PBE+U run on Ba4FeRe2O12 in C2/m, No. 12 finished: net moment = 0.2 μB per atom
LDA run on Fe4Al3 in I4/mmm, No. 139, uniaxial [001] strain of +3% finished: net moment = 1.1 μB per atom
r2SCAN run on Mn3Co4Ga (100) surface in I4/mmm, No. 139, 6.0 Å thick film finished: net moment = 2.1 μB per atom
r2SCAN run on InGa3O6 in Pna21 finished: net moment = 0.0 μB per atom
r2SCAN run on sodium peroxide in P-62m, No. 189 finished: net moment = 0.0 μB per atom
r2SCAN+rVV10 run on ordered Zr0.75Ti0.25O2 in P1, No. 1 finished: net moment = 0.0 μB per atom
r2SCAN run on Ti4Mn2Ga5 in P2/m, No. 10 finished: net moment = 0.0 μB per atom
r2SCAN+U run on Ag2ZnFeO4 in P2/m, No. 10 finished: net moment = 0.5 μB per atom
r2SCAN+rVV10 run on PuI2F in R3m finished: net moment = 1.2 μB per atom
r2SCAN+U+rVV10 run on Ni6GeO8 in Fm-3m, No. 225 finished: net moment = 0.0 μB per atom
r2SCAN run on Ti5WCu4 in P4/mmm, on the lattice of Ti5WRu4 finished: net moment = 0.3 μB per atom
r2SCAN run on Hf3Co8Au in P3m1, No. 156 finished: net moment = 0.9 μB per atom